Simulation summary

Within r2SCAN meta-GGA, Hf2Zr4In3N3 (C2/c) is found to have a conventional cell volume (Z = 4) of 827.0 Å³ and a volume per atom of 17.23 Å³.

monoclinic Na4Zr2Se3S3 (Cm) was studied in HSE06 hybrid DFT, where its conventional cell volume equals 568.4 Å³, its number of formula units Z equals 2 and its volume per atom equals 23.68 Å³.

VW6O12 (R-3) was studied in r2SCAN meta-GGA, where its conventional cell volume (hexagonal axes) equals 672.0 Å³ and its number of formula units Z equals 3.

Within DFT (PBE), monoclinic Ti3Pb3S2O2 (C2) is found to have a conventional cell volume of 403.3 Å³, a number of atoms in the cell of 20 and a volume per atom of 20.16 Å³.

Within r2SCAN meta-GGA, trigonal CdHgZn2S4 (P3m1) is found to have a conventional cell volume of 179.9 Å³ and a number of atoms in the cell of 8.

Within r2SCAN+D4, orthorhombic NbOBr3 (Imm2) is found to have a conventional cell volume (Z = 4) of 560.6 Å³.

Within r2SCAN meta-GGA, monoclinic Na2CaPbO4 (P2/c) is found to have a conventional cell volume of 214.6 Å³ and a number of atoms in the cell of 16.

Within r2SCAN meta-GGA, ScAg3P2O8 (C2/m) is found to have a conventional cell volume of 353.9 Å³, a number of formula units Z of 2 and a volume per atom of 12.64 Å³.